Computed values

Li2Ge2Se5 (space group Cmc2_1) by r²SCAN → QTAIM atomic charge q(Se) -0.77 e